Zr4Ir in P-421c, tetragonal (reaction: uptake_H2) was studied in the RPA on a reaction (on r2SCAN's orbitals), where its energy given off on taking up H2 by the RPA equals 2.66 eV per molecule.